Calculated properties

| formula | symmetry | theory | result |
|---|---|---|---|
| CoC8O4F4·4H2O | No. 2 | r²SCAN+U+rVV10 shifted to the HSE06 gap | static refractive index n(0) 1.69; high-frequency dielectric constant 2.85; RI at 589 nm 1.73; birefringence Δn at long wavelengths 0.287; birefringence at 589 nm 0.327; Abbe no. 24 |
| Al5CoCr | No. 123 | r2SCAN | real part of the dielectric function at 633 nm 2.1; imaginary part of the dielectric function at 633 nm 18 |
| GeAsSe | Pnna | r²SCAN+rVV10 | effective mass of electrons 0.50 m_0 |
| Zn3NpAs3 | No. 148 | r2SCAN | theoretical electronic band gap 0.33 eV |